Simulation summary

monoclinic Ba2LaSbO6 (#12) (T = 300 K) was studied in r2SCAN meta-GGA, where its upper cut-off frequency enclosing 50% of the integrated spectral thermal conductivity κ(ω) equals 83 cm⁻¹ and its upper cut-off frequency enclosing 90% of the integrated spectral thermal conductivity κ(ω) equals 342 cm⁻¹.
monoclinic Li2CaI4 (#12) was studied in LC-ωPBE, where its lowest ω_opt(Γ) (< 0 if imaginary) equals 32.65 cm⁻¹.
monoclinic Y2PtGa3 (#8) was studied in r2SCAN meta-GGA, where its density of states at the Fermi level equals 0.39 per eV per atom.
α-molybdenum diboride (#191) was studied in r2SCAN+DMFT at 600 K with a fixed double counting, where its proportion of states on the magnetic ions at the poorer edge of the DMFT band gap, defined as 0 if the gap is absent or set by a broad band equals 0.00 %.